DFT results

- monoclinic CsGa2P5O16 in Pc, monoclinic: r2SCAN average Bader charge of Cs 0.93 e, average Bader charge of Ga 2.15 e, average Bader charge of P 3.89 e, average Bader charge of O -1.54 e